According to r²SCAN, Ni3Ir2 (R-3m) has a colour CIELAB (L*) of 87, a colour CIELAB (a*) of 1 and a colour CIELAB (C*) of 1.

At the r²SCAN level, GaNiBa (P21/c) shows a colour CIELAB (L*) of 74, a colour CIELAB (a*) of 2, a colour CIELAB (b*) of 0.00 and a colour CIELAB (C*) of 2.

At the r²SCAN level, AgPtSb (F-43m) shows a colour CIELAB (L*) of 71, a colour CIELAB (a*) of 26, a colour CIELAB (b*) of 13 and a colour CIELAB (C*) of 29.

At the r²SCAN level, Hf2RuB2 (P4/mbm) shows a colour CIELAB (L*) of 78, a colour CIELAB (a*) of 0.00, a colour CIELAB (b*) of 5 and a colour CIELAB (C*) of 5.

At the r²SCAN level, ThHfCo2H6 (R-3m) shows a colour CIELAB (L*) of 68, a colour CIELAB (a*) of -2, a colour CIELAB (b*) of 0.00 and a colour CIELAB (C*) of 2.

At the r²SCAN level, ZnCo2Ti2 (P4/mbm) shows a colour CIELAB (L*) of 79, a colour CIELAB (a*) of 1, a colour CIELAB (b*) of 1 and a colour CIELAB (C*) of 1.

According to r²SCAN, Rh2Se3 (P-31c) has a colour CIELAB (L*) of 74, a colour CIELAB (a*) of 0.00, a colour CIELAB (b*) of 2 and a colour CIELAB (C*) of 2.

At the r²SCAN level, BePt2Nb (P4/mmm) shows a colour CIELAB (L*) of 82, a colour CIELAB (a*) of -4, a colour CIELAB (b*) of 9 and a colour CIELAB (C*) of 10.

According to r²SCAN, Ni6Y3Ge2 (Im-3m) has a colour CIELAB (L*) of 84, a colour CIELAB (a*) of -2, a colour CIELAB (b*) of 16 and a colour CIELAB (C*) of 16.

At the r2SCAN+rVV10 level, Au2BaSbAs (P21/m) shows a colour CIELAB (L*) of 71, a colour CIELAB (a*) of -2, a colour CIELAB (b*) of 0.00 and a colour CIELAB (C*) of 2.

According to r²SCAN, Ni3Mg9Ca (C2/m) has a colour CIELAB (L*) of 87, a colour CIELAB (a*) of -2, a colour CIELAB (b*) of -2 and a colour CIELAB (C*) of 3.

At the r2SCAN+rVV10 level, TlSr4Sb3O (I4/mcm) shows a colour CIELAB (L*) of 67, a colour CIELAB (a*) of 7, a colour CIELAB (b*) of 2 and a colour CIELAB (C*) of 7.

At the r²SCAN level, Ba2Pt6AsP (R-3m) shows a colour CIELAB (L*) of 75, a colour CIELAB (a*) of 1, a colour CIELAB (b*) of 2 and a colour CIELAB (C*) of 2.

According to r²SCAN, Rh3TaSc2 (Cmmm) has a colour CIELAB (L*) of 70, a colour CIELAB (a*) of 8, a colour CIELAB (b*) of 5 and a colour CIELAB (C*) of 10.

According to r2SCAN+rVV10, InY8S4 (I4/m) has a colour CIELAB (L*) of 71, a colour CIELAB (a*) of -1, a colour CIELAB (b*) of 4 and a colour CIELAB (C*) of 4.

At the r²SCAN level, LaYPd4Ge2 (P-6m2) shows a colour CIELAB (L*) of 64, a colour CIELAB (a*) of 8, a colour CIELAB (b*) of -2 and a colour CIELAB (C*) of 8.

At the r²SCAN level, C15 CaNi2 (Fd-3m) shows a colour CIELAB (L*) of 80, a colour CIELAB (a*) of -2, a colour CIELAB (b*) of 12 and a colour CIELAB (C*) of 12.

At the r²SCAN level, SnSc6As2S3 (C2/m) shows a colour CIELAB (L*) of 68, a colour CIELAB (a*) of -1, a colour CIELAB (b*) of 3 and a colour CIELAB (C*) of 4.

According to r²SCAN, SnZr2Mg (I4/mmm) has a colour CIELAB (L*) of 75, a colour CIELAB (a*) of 0.00, a colour CIELAB (b*) of 2 and a colour CIELAB (C*) of 2.

At the r²SCAN level, PtPd8Nb2 (C2/m) shows a colour CIELAB (L*) of 83, a colour CIELAB (a*) of 0.00, a colour CIELAB (b*) of -2 and a colour CIELAB (C*) of 2.

According to r²SCAN, Al10Cu2Ca (Fmmm) has a colour CIELAB (L*) of 90, a colour CIELAB (a*) of 0.00, a colour CIELAB (b*) of -1 and a colour CIELAB (C*) of 1.

According to r²SCAN, Sn2CuS4 (Fd-3m) has a colour CIELAB (L*) of 60, a colour CIELAB (a*) of 1, a colour CIELAB (b*) of 0.00 and a colour CIELAB (C*) of 1.

At the r²SCAN level, SnV4C2As (P-6m2) shows a colour CIELAB (L*) of 76, a colour CIELAB (a*) of 0.00, a colour CIELAB (b*) of 5 and a colour CIELAB (C*) of 5.

According to r2SCAN+U, Ca2MnAlO5 (Ima2) has a colour CIELAB (L*) of 41, a colour CIELAB (a*) of -4, a colour CIELAB (b*) of 14 and a colour CIELAB (C*) of 14.